| crystal | symmetry | method | energy above the ground-state hull [meV per atom] | cohesive energy [eV/atom] | DOS at EF [per eV per atom] | band value of the electronic specific heat coefficient [mJ/(mol K²)] | mass density [g/cc] | spin-orbit-corrected formation energy per atom [eV/atom] |
|---|---|---|---|---|---|---|---|---|
| LaAcCuSe4 | P2_1/m, No. 11 | r2SCAN+rVV10 | 0.0 | 5.06 | 0.08 | 1.26 | 6.92 | -1.772 |